{"compound": "wurtzite GaN", "space_group": "P63mc", "system": "B on Ga's site next to S on N's site", "method": "r2SCAN meta-GGA", "lowest energy found relative to the nearest pair (charge +1, 3.23 Å apart) [eV]": 1.09, "lowest energy found relative to the nearest pair (charge +1, 3.73 Å apart) [eV]": 0.87, "lowest energy found relative to the nearest pair (charge +1, 3.74 Å apart) [eV]": 0.79, "lowest energy found relative to the nearest pair (charge +1, 4.54 Å apart) [eV]": 0.65}
{"compound": "Na2Se2O7", "space_group": "P-1", "method": "r2SCAN meta-GGA", "energy above hull [meV/atom]": 0.0, "cohesive energy [eV/atom]": 3.62, "density [g/cm³]": 3.41}
{"compound": "Pt3In5", "space_group": "R-3m", "method": "r2SCAN meta-GGA", "shear modulus [GPa]": 28, "Young's modulus [GPa]": 78}
{"compound": "NiZrSe2", "space_group": "P2/m", "method": "r2SCAN meta-GGA", "field gradient Vzz (Ni) [×10²¹ V/m²]": 1.83, "field gradient's asymmetry (Ni)": 0.39, "quadrupole coupling size (Ni) [MHz]": 7.17, "highest NQR line (Ni) [MHz]": 3.68}